Values from experiment

Experiments find that AgI (P63mc, wurtzite, adiabatic, Hill average of measured single-crystal constants, 298 K) has a bulk modulus of 24 GPa.

Experiments find that KBr (Fm-3m, rock salt, adiabatic, from single-crystal constants, 300 K) has a bulk modulus of 15 GPa.